DFT results

Crystal & Space group & Case & Method & Result & experiment \\
\hline
alpha-ditantalum carbide & P-3m1 & -3.6% biaxial strain in the (0001) plane, other dimensions held & PBEsol & lowest optical phonon at the zone centre (negative if imaginary) 139.4 cm⁻¹; resistivity from phonons at 300 K (in the basal plane) 12.55 μΩ cm; resistivity from phonons at 300 K (along c) 12.00 μΩ cm; electron-phonon coupling constant λ 0.169; electrons' mean free path at 300 K 20.52 nm & unstrained Ta2C (P-3m1): resistivity 49 μΩ cm (293 K) \\
rhombohedral perovskite potassium metaniobate & - & -2.25% biaxial strain in the (0001) plane & PBEsol & lowest optical phonon at the zone centre (negative if imaginary) 170.8 cm⁻¹; mean lattice thermal conductivity at 300 K 9.014 W/(m K); lattice thermal conductivity across the c axis at 300 K 8.948 W/(m K); lattice thermal conductivity along the c axis at 300 K 9.146 W/(m K); mean lattice thermal conductivity at 300 K with a single isotope of each element 9.066 W/(m K) & unstrained KNbO3 (orthorhombic, Amm2): thermal conductivity 4 W/(m K) \\
B2 ruthenium monosilicide & - & +0.75% uniaxial strain along [110] & PBEsol & lowest optical phonon at the zone centre (negative if imaginary) 218.7 cm⁻¹ & - \\
cubic dicopper oxide (Cu2O) & Pn-3m & +1% uniaxial strain along [001] & PBEsol & lowest optical phonon at the zone centre (negative if imaginary) 64.45 cm⁻¹ & - \\
TaSiC2 & P-4m2 & - & SevenNet-0 (machine-learned potential) & lowest optical phonon at the zone centre (negative if imaginary) 174.8 cm⁻¹ & - \\
3C-SiC & F-43m & -2% uniaxial strain along [001] & PBEsol & lowest optical phonon at the zone centre (negative if imaginary) 791.8 cm⁻¹ & - \\
trigonal MoSe2Te2W & P3m1 & -2.4% uniaxial strain along [1-100], other dimensions held & PBE+D3(BJ) & lowest optical phonon at the zone centre (negative if imaginary) 30.27 cm⁻¹ & - \\
hexagonal intermetallic YGa2 & P6/mmm & -2.25% biaxial strain in the (11-20) plane & PBEsol & lowest optical phonon at the zone centre (negative if imaginary) 41.95 cm⁻¹ & - \\